DFT results

Calculations on monoclinic InGaCrF₆ in #5 with r2SCAN+U yield a modulus of rigidity (G) of 11.4 GPa, a Young's modulus (Y) of 30.7 GPa, a lateral contraction ratio ν of 0.34, a crystal density of 3.90 g/cm³, a hydrostatic bulk modulus of 29.5 GPa and an A^U of 0.95.

Calculations on orthorhombic Ba₂NiCoN₂ in #47 with r2SCAN yield a maximum integrated spin magnetization within an atomic sphere of 1.43 μ_B.